DFT results

Task: estimate the r²SCAN result for MoRh4Pt7 (P-1).
Answer: DOS at E_F 1.28 per eV per atom